Simulation summary

AuTe2Cl [Cmcm] / HSE06 hybrid DFT / calculated band gap with SOC: 0.00 eV
Al5 Fe6 Ta1 [P2/m] / r2SCAN meta-GGA / calculated band gap with SOC: 0.00 eV
Ga1 Pt6 Y1 [P4/mmm] / r2SCAN meta-GGA / calculated band gap with SOC: 0.00 eV
Am1 Ir1 O6 Ra2 [Fm-3m] / r2SCAN meta-GGA / calculated band gap with SOC: 0.00 eV
Au1 Ba1 In2 [Cmcm] / r2SCAN meta-GGA / calculated band gap with SOC: 0.00 eV
Au1 Pt2 Sc4 Zn1 [R-3m] / r2SCAN meta-GGA / calculated band gap with SOC: 0.00 eV
ZrAuGa [P63/mmc] / r2SCAN meta-GGA / calculated band gap with SOC: 0.00 eV
YPtAl [P21/m] / r2SCAN meta-GGA / calculated band gap with SOC: 0.00 eV